Calculated properties

crystal & symmetry & theory & refractive index & birefringence & lab value \\
\hline
Zn2GeO4 & I-42m & r2SCAN, of the electrons alone, at long wavelengths & 1.831 & 0.014 & Zn2GeO4 (hexagonal, R-3): refractive index 1.769 (at 589 nm, in the basal plane) \\
LuPO4 & Cmcm & r2SCAN, of the electrons alone, at long wavelengths & 1.713 & 0.036 & LuPO4 (I41/amd): refractive index 1.855 (at 589 nm, along c) \\
KOCN & Amm2 & PBEsol, of the electrons alone, at long wavelengths & 1.446 & 0.216 & - \\
LiBi2SbO6 & R3 & PBEsol, of the electrons alone, at long wavelengths & 2.373 & 0.074 & - \\